Computed values

1. Au2TeS (space group Cm): r²SCAN's bands fitted to HSE06's (with spin-orbit coupling) E_g used (HSE06+SOC) 0.23 eV
2. Nb5Ir7 (space group Pmm2): r2SCAN Nb 4d PDOS per atom integrated over occupied states 4.2, barycentre of the filled part of the Nb 4d band referenced to the Fermi energy -2.88 eV, Ir 5d PDOS per atom integrated over occupied states 7.9, barycentre of the filled part of the Ir 5d band referenced to the Fermi energy -3.42 eV
3. DyWO4Br (space group P-1): r²SCAN shifted to the HSE06 gap long-wavelength refractive index 1.95, high-frequency dielectric constant ε_∞ 3.82, index of refraction at 589 nm 2.00, double refraction at long wavelengths 0.104, birefringence Δn at 589 nm 0.113, Abbe number V_d 31
4. Y3Sc2Ag3 (space group Immm): r2SCAN reflectivity at 450 nm 46 %, reflectivity at 550 nm 49 %, reflectivity at 633 nm 55 %, reflectivity at 650 nm 54 %
5. GaAlAsN (space group Pmc21): PBEsol ΔE_f -0.47 eV/atom
6. IrBi2 (space group C2/m): r²SCAN+rVV10 bulk modulus B 53 GPa
7. BaAg5 (0001) on top of boron arsenide (111)B: r²SCAN+rVV10 (remark: this method failed a lab check: work of separation) ideal work of separation (W_sep) 2.14 J/m²
8. Li3Cu4 (space group R3): r2SCAN shear modulus μ 30 GPa, Young's modulus E 79 GPa
9. TcSi (space group P213): r2SCAN Tc 4d PDOS per atom integrated over occupied states 6.3, barycentre of the filled part of the Tc 4d band referenced to the Fermi energy -2.85 eV, Si 3p PDOS per atom integrated over occupied states 2.6, barycentre of the filled part of the Si 3p band referenced to the Fermi energy -4.37 eV
10. Ga4SnAs2Se (space group I-42m): r2SCAN cell volume per atom 24.8 Å^3/atom
11. MnGaAlSe4 (space group I-4): HSE06 computed min. direct gap 3.14 eV
12. cadmium diphosphide (CdP2) (space group I4122): r2SCAN (remark: signs depend on the cell's orientation) piezoelectric strain coefficient d14 -6.4 pC/N
13. TiNi2Si6 (space group P-3m1), -3% biaxial strain in the (0001) plane, other dimensions held: HSE06 computed VBM–CBM gap 0.00 eV
14. TiCoAl (space group Cmcm), (100)-oriented surface, 7.7-Å-thick slab: MS-PBEl work function φ 3.95 eV
15. SrPtO3 (space group Cmcm), temp. 600 K: r2SCAN median group velocity of heat-carrying phonons along the direction of lowest thermal conductivity 2.1 km s⁻¹, median relaxation time τ of the heat carriers in the most thermally resistive direction 12 ps
16. Hf2Pt2InBi (space group I-42d): r²SCAN shifted to the HSE06 gap refractive index at 589 nm (E ⊥ c) 5.37, n (E ∥ c, λ = 589 nm) 5.64
17. HgZn3S4 (space group P3m1), biaxial ε_∥ = +2%, (0001) plane: MN12-SX CBM effective mass 0.17 m_0
18. Na2Co(CO3)2 (space group P-1): r²SCAN+U Néel temperature 8.0 K, mean-field ordering temperature 17 K, asymptotic Curie temperature -20 K, width of the magnon spectrum 3.2 meV, maximum spin wave speed c_max 2.1 km s⁻¹, min. magnon speed 0.24 km s⁻¹
19. manganese gallate (MnGa2O4) (space group Imma): r²SCAN+U CBM effective mass 0.28 m_0
20. 4H-silicon carbide, vanadium substituting for Si, 2a position (0, 0, 0), optimal growth conditions for forming this defect: r²SCAN with HSE06 band edges defect formation energy at the valence band maximum (q = +1) 1.26 eV, defect formation energy at the valence band maximum (q = 0) 2.74 eV, defect formation energy at the valence band maximum (q = -1) 4.97 eV, defect formation energy at the valence band maximum (q = -2) 8.79 eV
21. WMo3Te2Se6 (space group P-6m2), temp. 300 K: r²SCAN+rVV10 median v_g of heat-carrying phonons along the κ_max direction 2.3 km s⁻¹, median relaxation time τ of the heat carriers in the direction of maximum thermal conductivity 39 ps
22. MgCd4Se2Te3 (space group R3m), at 6 GPa: GW (G0W0@r²SCAN) computed smallest direct gap 1.536 eV
23. PrOs2Si2 (space group I4/mmm): r2SCAN imaginary part of the interband dielectric function at 3 eV 9.0, imaginary part of the interband dielectric function at 5 eV 9.8
24. V4OF11 (space group P1): r²SCAN+U local magnetic moment on O -0.18 μ_B